Computed values

r2SCAN+U+rVV10 shifted to the HSE06 gap run on C3H7NNiO7 (P212121) finished: refractive index at 589 nm for light polarized along a = 1.58, index of refraction along b at a wavelength of 589 nm = 1.61, RI at 589 nm (along c) = 1.55
r2SCAN+rVV10 with HSE06 band edges run on shcherbinaite (V2O5), F_{O} center, reduced coordinates (0.25, 0.1, 0.49), position 4e finished: emission bandwidth at room temperature for hole capture by a center of charge 0 = 0.40 eV
r2SCAN run on Li2GeTe3 (P1) finished: m_e* = 0.76 m0
r2SCAN run on P2O5 (Fdd2) finished: B/G = 1.70, longitudinal sound velocity v_L = 5.38 km s⁻¹, sound velocity v_T (shear mode) = 3.09 km s⁻¹, average sound velocity = 3.43 km s⁻¹, Debye temp. = 438 K, minimum phonon thermal conductivity = 1.2 W m⁻¹ K⁻¹; vs experiment: P2O5 (amorphous): longitudinal speed of sound 3936 m/s, or 3.936 km/s, Debye temperature 307 K (from elastic constants)
r2SCAN with HSE06 band edges run on ScVO4 (Cmcm), interstitial V, in the growth that favours it most finished: midgap formation energy = 0.20 eV
r2SCAN+rVV10 with HSE06 band edges run on Au(111) on MgWO4(010) (wolframite structure) finished: n-type Schottky barrier height = 1.91 eV
r2SCAN run on Y3MgIr2PtZn2 (Amm2) finished: shortest Mg–Pt bond length = 2.65 Å, shortest Pt–Zn bond length = 2.66 Å, shortest Ir–Zn bond length = 2.72 Å, shortest Y–Pt bond length = 2.83 Å, shortest Y–Ir bond length = 2.90 Å
HSE06 run on intermetallic Ti4CoPd (Cmmm) finished: volume per atom = 15.0 Å³/atom
HISS run on CrB-type ScSi, substitutional sodium impurity at the scandium site, on 1 of 14 sublattice sites finished: density of electronic states g(E) within roughly 0.4 eV on either side of the Fermi level = 0.356 states/eV per atom
a hydrogen-like model (on r2SCAN+rVV10's band mass) run on β-SnS (Cmcm), As_{Sn} center (remark: a hydrogen-like estimate) finished: E_C − E_D (HSE06) = 0.00 eV, HSE06 energy separation between the deepest defect level and the nearest band edge = 0.00 eV
PBEsol run on intermetallic CaCu2Sn2 (C2/m), -1% axial strain in the [001] direction finished: volume per atom = 20.6 Å³/atom
r2SCAN+U+rVV10 run on ordered Rb1.5Li0.5MnBr4 (P-3m1) finished: principal component of the electric field gradient at the lithium site = -0.011 ×10²¹ V/m², electric field gradient asymmetry η at the lithium nucleus = 0.01, magnitude of e²qQ/h at the Li site = 0.011 MHz, maximum lithium nuclear quadrupole resonance (NQR) frequency = 0.005 MHz, principal component of the electric field gradient at the manganese site = -3.32 ×10²¹ V/m², electric field gradient asymmetry η at the manganese nucleus = 0.00
r2SCAN run on scheelite HfGeO4, +2.4% axial strain in the [100] direction finished: static dielectric constant ε_0 = 16.6
LDA run on ZnMnAsO (P4/nmm), 90° magnetic spiral finished: calculated band gap = 0.00 eV
r2SCAN run on intermetallic Nb3Mo4 (I4/mmm) finished: elastic stiffness constant C11 = 416 GPa, elastic stiffness constant C12 = 138 GPa, elastic stiffness constant C13 = 142 GPa, elastic stiffness constant C33 = 405 GPa, elastic stiffness constant C44 = 62.7 GPa, elastic stiffness constant C66 = 67.5 GPa
r2SCAN run on CuAl2-type FeSn2 finished: percentage change in lattice constant a for a volume change of 1% = 0.36, percentage change in lattice constant c for a volume change of 1% = 0.29